DFT results

Calculations on Cd31GeSe24S8 (#8) with HSEsol yield a total magnetic moment per atom of 0.0 Bohr magnetons per atom.

Calculations on Fe2Sr3O5 (#71) with r2SCAN+U yield a total magnetic moment per atom of 0.0 Bohr magnetons per atom.

Calculations on Mn2BaF6 (#162) (spins parallel) with mBEEF yield a total magnetic moment per atom of 1.1 Bohr magnetons per atom.

With DFT (r2SCAN), we obtain for Cr2GaC (chromium gallium carbide) (#166) a total magnetic moment per atom of 0.0 Bohr magnetons per atom.